{"compound": "Br4 Li1 Ni1", "space_group": "I-4", "method": "AM05+SOC", "magnetic moment per formula unit [μB]": 0.00}
{"compound": "F5 Ni2", "space_group": "C222_1", "method": "r2SCAN+U", "net moment m per formula unit [μB]": 0.00}
{"compound": "Mg4 Si4 Sr3", "space_group": "Immm", "method": "OFR2", "net magnetic moment [μB/formula unit]": 0.00}
{"compound": "Al7 In1 O44 Te16", "space_group": "P1", "method": "r2SCANh", "magnetic moment per formula unit [μB]": 0.00}
{"compound": "Fe1 Ga5 Y3", "space_group": "P-62m", "method": "HISS", "remark": "another spin order may be lower", "net moment per formula unit [μB]": 3.26}
{"compound": "FeRuF6", "space_group": "R-3", "method": "r²SCAN", "magnetic moment [μB/formula unit]": 0.00}
{"compound": "Ba1 O7 U2", "space_group": "I4_1/amd", "method": "r2SCAN+rVV10", "magnetic moment [μB per formula unit]": 0.00}
{"compound": "Br1 O3 Sr2 V1", "space_group": "Pmmn", "method": "r2SCAN+U+rVV10", "magnetic moment per formula unit [μB]": 0.00}